When trigonal ZnCm6Si2S14 (space group P3, No. 143) is calculated with r²SCAN shifted to the HSE06 gap, the long-wavelength refractive index is 2.60, the high-frequency dielectric constant ε∞ is 6.77, the refractive index at 589 nm is 2.76, the long-wavelength birefringence is 0.015, the Δn at 589 nm is 0.020 and the Abbe's number is 13.
When orthorhombic In6Mg6Ca (space group Immm, No. 71) is calculated with r2SCAN, the Drude plasma energy ħΩ_p is 4.80 eV, the root-mean-square Fermi velocity is 8.15 ×10⁵ m/s, the ρ·λ is 18.5 ×10⁻¹⁶ Ω m², the ħω_p,min is 4.06 eV, the plasma frequency along the direction where it is highest is 5.13 eV and the ρλ product along the best axis is 16.3 ×10⁻¹⁶ Ω m².
We ran HSE06 on orthorhombic IrNbTi2 (space group Ama2, No. 40) and found that its calculated Eg is 0.00 eV.
When monoclinic Y7LaO12 (space group C2/c, No. 15) is calculated with r2SCAN, the formation enthalpy is -3.83 eV atom⁻¹.
When hexagonal Ir3Rh2La (space group P6/mmm, No. 191) is calculated with r2SCAN, the shear modulus G is 89.7 GPa, the Young modulus is 237 GPa, the lateral contraction ratio ν is 0.32, the crystallographic density Dx is 14.5 g/cm^3, the hydrostatic bulk modulus is 220 GPa and the elastic anisotropy index Aᵁ is 0.17.
When interstitial As in chalcopyrite CdSnAs2 (space group I-42d) is calculated with r²SCAN+rVV10 with HSE06 band edges, the (+/0) charge transition level above the VBM is 0.27 eV and the (+/0) charge transition level below the CBM is 0.00 eV.
We ran HSE06 + spin-orbit coupling on conduction-band electrons in monoclinic AlBaLiF6 (space group P21/c, No. 14) and found that its absolute Seebeck coefficient S(T = 900 K) at doping level N = 1e+18 cm⁻³ is -563 uV/K, its absolute Seebeck coefficient S(T = 900 K) at doping level N = 1e+19 cm⁻³ is -366 uV/K and its absolute Seebeck coefficient S(T = 900 K) at doping level N = 1e+20 cm⁻³ is -180 uV/K.
We ran r2SCAN on Ba4Sc3O10 (space group I4/mmm) (remark: has imaginary modes; may be too low, without LO-TO splitting) and found that its upper limit of the phonon spectrum is 669 cm^-1.
We ran r2SCAN on Ge_Si-O_N in β-Si3N4 (remark: the host may rearrange around Ge_Si–O_N(-3); some electrons of Ge_Si–O_N(-3) may be the host's own) and found that its (−/3−) charge transition level above the VBM is 5.01 eV.
When orthorhombic Ag2PtLa5 (space group Pbam, No. 55) is calculated with r2SCAN, the electric field gradient (EFG) Vzz at silver nuclei is 8.55 ×10²¹ V/m² and the ηQ(Ag) is 0.34.
When NiCN2 (space group P63/mmc) is calculated with r2SCAN, the shear modulus G is 48.3 GPa, the Young modulus is 130 GPa, the lateral contraction ratio ν is 0.34, the crystallographic density Dx is 4.18 g/cm^3, the hydrostatic bulk modulus is 122 GPa and the elastic anisotropy index Aᵁ is 2.8.
We ran r2SCAN on monoclinic Zn5Co2Hf4 (space group P2/m, No. 10) and found that its calculated Eg is 0.00 eV.
We ran optB88-vdW on TmNi2B2C (space group I4/mmm) and found that its longitudinal sound speed cl is 5.90 km s⁻¹, its transverse sound velocity vt is 2.99 km s⁻¹ and its Debye temperature TD is 447 K. Experimentally, TmNi2B2C (phase not stated) has a Debye temperature of 320 K (1.5 to 400 K, calorimetric, specific heat).
When cubic Mg23Y6Te (space group Fm-3m, No. 225) is calculated with r2SCAN, the average Bader charge of Y is 1.30 e, the average Bader charge of Mg is -0.26 e and the average Bader charge of Te is -1.80 e.
We ran r2SCAN on orthorhombic HgCu4F12 (space group Immm, No. 71) and found that its volume per atom is 12.9 Å^3/atom.
We ran HSE06 on a Se_P center in rhombohedral SnCu4P10 (space group R3m, No. 160) (Wyck. 9b, frac. coords. 0.16 0.84 0.83) and found that its (+/0) charge transition level above the VBM is 1.03 eV and its (+/0) charge transition level below the CBM is 0.01 eV.